Calculated properties

HSE06 predicts that Te at the Sb position in CsSnSb (P3m1) (sublattice concentration 1/9) (remark: doubtful: it includes the strain energy of another functional's geometry) has a substitution energy of 0.1 eV.

HSE06 predicts that Sr2CoScAsO3 (P4/nmm) has a sizes of the largest moments within atomic spheres (Co) of 1.28 μB and a sizes of the largest moments within atomic spheres (As) of 0.13 μB.

r²SCAN gives YMgPt4Ga2 (R-3m) (remark: metallic, and in good metals electrons carry most of the heat) a bulk over shear modulus of 3.16, a longitudinal sound speed of 3.96 km/s, a transverse sound speed of 1.87 km/s, a mean sound speed of 2.10 km/s, a Debye temperature of 243 K and a minimum lattice thermal conductivity of 0.65 W/(m K).

r²SCAN predicts that In14Sn5S26 (Cm) has an energy above hull of 25 meV/atom, a cohesive energy of 3.50 eV/atom, a density of 4.89 g/cm³ and a formation energy with spin-orbit coupling of -0.676 eV/atom. As measured, In14Sn5S26 (monoclinic, high-temperature form) has a density of 4.98 g/cm³ (single crystal, experimental density).

r²SCAN gives ZnSb2O4 (zinc antimonite) (P42/mbc) a mean Bader basin volume (Zn) of 8.7 Å³, a mean Bader basin volume (Sb) of 22.6 Å³ and a mean Bader basin volume (O) of 13.8 Å³.

r²SCAN predicts that Sc2NiPdGa4 (Amm2) has a quadrupole coupling size (Pd) of 66.0 MHz and a highest NQR line (Pd) of 19.5 MHz.

r²SCAN predicts that ScPd2AgGa2 (P-3m1) has a nearest neighbours (Pd–Ga) of 2.54 Å, a nearest neighbours (Pd–Ag) of 2.89 Å and a nearest neighbours (Sc–Ag) of 2.93 Å.

r²SCAN gives TaPd12Zn3 (P4/mmm) an absorption of a small sphere in water (400 to 700 nm) of 14 μm²/μm³ and an absorption of a small sphere in water (700 to 1350 nm) of 4.3 μm²/μm³.

r²SCAN+rVV10 gives melt-quenched amorphous 45.9SiO2-36.5TiO2-17.6Nb2O5 (mol%) (remark: a learned potential made the glass) a density of 3.27 g/cm³.

r²SCAN+rVV10 gives Pnma SrCaSn(001) on P63/mmc WSe2(0001) a work of separation of 0.58 J/m², a shortest distance across of 3.02 Å and an interface dipole of -1.34 eV.

r²SCAN+rVV10 gives Rb2HfBrCl5 (I4mm) a volume of 29 Å³ per atom.

HSE06 gives CoBiS (Pmn21) (+1.5% (010) biaxial strain) (remark: without LO-TO splitting) a highest zone-center phonon of 332 cm⁻¹.

r²SCAN+rVV10 predicts that C22H32MnN12O10 (P-1) has a hole mass (along a) of 18 m_e.

r²SCAN+rVV10 gives NiPo2 (P-3m1) a plasma frequency of 5.37 eV, a rms Fermi velocity of 6.98 ×10⁵ m/s, a resistivity times mean free path of 13.1 ×10⁻¹⁶ Ω m², a lowest plasma frequency of 4.74 eV, a highest plasma frequency of 5.66 eV and a resistivity times mean free path along best axis of 12.4 ×10⁻¹⁶ Ω m².

HSE06 predicts that the ZnAu2F8 (011) surface (P21/c) (F termination above F, Au, F and F, from the bulk band edges) has a surface electron affinity of 6.8 eV.

r²SCAN gives beta-trilithium nitride an elastic constant (C11) of 140 GPa, an elastic constant (C12) of 53.4 GPa, an elastic constant (C13) of 17.5 GPa, an elastic constant (C33) of 186 GPa and an elastic constant (C44) of 44.4 GPa.

HSE06 gives La2CuTiO6 (C2/c) a volume of 13 Å³ per atom.

r²SCAN+rVV10 predicts that Al (100) [Fm-3m] on top of CuTe (001) [Pmmn] has a work of separation of 0.363 J/m², a shortest distance across of 2.89 Å and a contact potential of -0.405 eV.

r²SCAN gives Ba3Pd4Al2 (C2/m) a mean Bader charge (Ba) of 1.17 e, a mean Bader charge (Pd) of -1.44 e and a mean Bader charge (Al) of 1.12 e.

r²SCAN gives Mg2Rh2In (Immm) a mean Bader basin volume (Mg) of 6.2 Å³, a mean Bader basin volume (Rh) of 27.7 Å³ and a mean Bader basin volume (In) of 21.0 Å³.

r²SCAN predicts that CuAl5Se8 (C2) (600 K) has a lattice thermal conductivity within one 100 nm grain (a) of 1.7 W/(m K), a lattice thermal conductivity within one 100 nm grain (b) of 1.9 W/(m K) and a lattice thermal conductivity within one 100 nm grain (c) of 1.8 W/(m K).

r²SCAN predicts that Cu2SnS3 (dicopper tin trisulfide) (Imm2) has a states at the Fermi level of 0.014 per eV per atom.

r²SCAN predicts that FeRhAl2 (P4/mmm) has a unscreened plasma energy of free electrons of 3.31 eV, a lowest plasmon of 20.40 eV, a plasmonic quality −ε1/ε2 at 633 nm of 0.50, a sunlight absorbed by an opaque piece of 41 %, a daylight through a 10 nm film of 34 % and a width of hyperbolic range of 0.00 eV.

r²SCAN+U gives BaMn(CO3)2 (R-3) an elastic constant (C15) of -9.3 GPa.